## Ti₈PdZn₃ (P4/mmm), (001) facet, Ti-terminated, with Ti and Pd beneath
r²SCAN results
work function: 3.66 eV

## SrCaZn (P4/nmm)
r²SCAN results
lowest optical phonon at the zone centre (negative if imaginary): 62.34 cm⁻¹

## cubic RhSi(110) on top of δ-ZnCl₂(010)
r2SCAN+rVV10 results
shortest distance across: 2.11 Å
interface dipole: -1.17 eV

## Zr₅Al₃N (P6₃/mcm), (0001) facet
r²SCAN results
surface energy: 1.90 J/m2